Computed values

LiBa3TcO6 [No. 15] was studied in DFT-r2SCAN, where its V/N equals 15.6 A^3/atom.

Within DFT-r2SCAN, Zr2Co3Ni [No. 166] is found to have a shear modulus of elasticity of 66.0 GPa, a Young's modulus of elasticity of 174 GPa, a Poisson coefficient of 0.32, a calculated density of 8.26 g/cc, a modulus of hydrostatic compression of 156 GPa and a universal anisotropy index (5G_V/G_R + K_V/K_R − 6) of 0.31.

CePu2H8 [No. 71] was studied in DFT-r2SCAN, where its Fermi-level density of states g(E_F) in the presence of SOC equals 0.47 per eV per atom.

Ti2MoGe2 [P4/mbm] was studied in PET-OMAD-S (machine-learned potential), where its frequency of the lowest Γ-point optical mode (negative values denote imaginary frequencies) equals 123.3 cm^-1.